Calculated properties

| Formula | Symmetry | Theory | Result |
|---|---|---|---|
| rhombohedral Sn<sub>3</sub>MgO<sub>4</sub> | R3m, rhombohedral | LDA | conventional cell volume (hexagonal axes) 787.2 Å³; number of atoms in the cell 48 |
| tetragonal Cs<sub>2</sub>CdSiO<sub>4</sub> | I-4, tetragonal | HSE06 | unit cell volume 300.0 Å³; number of formula units Z 2 |
| tetragonal Mn<sub>2</sub>TiSn | P4/mmm, tetragonal | r²SCAN | cell volume V (Z = 1) 66.20 Å³ |
| PbCl2-type ThS<sub>2</sub> | - | PET-MAD-S 1.6+D3(BJ) (machine-learned potential) | conventional cell volume (12 atoms) 263.1 Å³; volume per atom 21.92 Å³ |
| gamma-Ge<sub>3</sub>N<sub>4</sub> | Fd-3m, cubic | r²SCAN | unit-cell volume (Z = 8) 554.4 Å³; volume per atom 9.900 Å³ |
| CdI2-type GeI2 | P-3m1 | LDA | cell volume V (3 atoms) 100.5 Å³ |
| CaNp2B6 | P6/mmm | r²SCAN | cell volume (Z = 1) 107.7 Å³ |
| orthorhombic LiNi<sub>3</sub>Cu<sub>3</sub>Ge | Amm2, orthorhombic | r²SCAN | unit cell volume 180.5 Å³; number of atoms in the cell 16 |
| tetragonal PtSiGe | P4<sub>2</sub>/mmc, tetragonal | MACE-MPA-0 (machine-learned potential) | volume of the unit cell 105.4 Å³; number of atoms in the cell 6 |
| L12 TiPt3 | Pm-3m | MEAM (force field) | cell volume (4 atoms) 61.34 Å³ |
| beta-PbF<sub>2</sub> | - | PBE | cell volume 215.2 Å³; number of formula units Z 4 |
| cubic TaRePtZn | F-43m, cubic | r²SCAN | unit cell volume 244.8 Å³; number of atoms in the cell 16 |
| monoclinic LaGaSe<sub>2</sub> | Cm, monoclinic | PET-OMat-S (machine-learned potential) | cell volume V 404.3 Å³; number of atoms in the cell 16 |
| Ca2PbSnF8 | P4mm | SevenNet-l3i5+D3(BJ) (machine-learned potential) | cell volume 186.0 Å³; number of formula units Z 1; volume per atom 15.50 Å³ |
| tetragonal CaPd<sub>2</sub>Zn<sub>2</sub> | I4/mmm, tetragonal | PBEsol | conventional cell volume 182.8 Å³; number of atoms in the cell 10 |
| SnSi7 | Pmm2 | LDA | unit cell volume 169.4 Å³; number of atoms in the cell 8 |
| orthorhombic YTaO<sub>4</sub> | F222, orthorhombic | PBE | unit cell volume (24 atoms) 359.9 Å³ |
| hexagonal VWN<sub>2</sub> | P-6m2, hexagonal | PBE | cell volume (4 atoms) 38.15 Å³ |
| cubic LiPd<sub>2</sub>Pb | Fm-3m, cubic | PET-OMAD-S (machine-learned potential) | cell volume V 260.7 Å³; number of formula units Z 4 |
| monoclinic CdGeAs<sub>2</sub> | Cm, monoclinic | PET-OMAD-S (machine-learned potential) | unit cell volume (8 atoms) 205.8 Å³ |
| monoclinic PbBi<sub>2</sub>MgTi<sub>2</sub>O<sub>9</sub> | Cm, monoclinic | HSE06 | volume of the unit cell (30 atoms) 408.3 Å³ |
| ZrICl | Cm | PET-OMat-S+D3(BJ) (machine-learned potential) | unit cell volume (12 atoms) 328.7 Å³ |
| tetragonal Hf<sub>2</sub>TaRu | P4/mmm, tetragonal | LDA | volume of the unit cell 69.83 Å³; number of atoms in the cell 4 |
| rhombohedral CuAlTe<sub>2</sub> | R-3m, rhombohedral | PBEsol | conventional cell volume (hexagonal axes) 336.5 Å³; number of atoms in the cell 12; volume per atom 28.04 Å³ |
| L12 TiPd<sub>3</sub> | Pm-3m, cubic | PBE | unit cell volume (Z = 1) 60.55 Å³; volume per atom 15.14 Å³ |
| tetragonal ordered NiS<sub>0.5</sub>Se<sub>0.5</sub> | P4<sub>2</sub>/mcm, tetragonal | WC | unit cell volume (8 atoms) 135.6 Å³ |
| PtPb2 | Fm-3m | SCAN | cell volume (12 atoms) 299.7 Å³ |
| tetragonal Pb<sub>2</sub>SnTiO<sub>6</sub> | I4mm, tetragonal | r²SCAN | unit cell volume 260.9 Å³; number of atoms in the cell 20 |
| monoclinic In<sub>6</sub>Al<sub>2</sub>Sb<sub>3</sub>P<sub>3</sub>As<sub>2</sub> | Cm, monoclinic | PET-OMAD-S+D3(BJ) (machine-learned potential) | unit cell volume 865.1 Å³; number of formula units Z 2 |
| orthorhombic Ti<sub>3</sub>V<sub>3</sub>MoCo | Fmm2, orthorhombic | MACE-MPA-0 (machine-learned potential) | cell volume (Z = 8) 912.8 Å³ |
| orthorhombic Hf<sub>2</sub>NiCu | Amm2, orthorhombic | PBE | cell volume V (Z = 2) 134.5 Å³ |
| orthorhombic LaAlS<sub>3</sub> | Pnma, orthorhombic | PBE | conventional cell volume (Z = 4) 417.6 Å³ |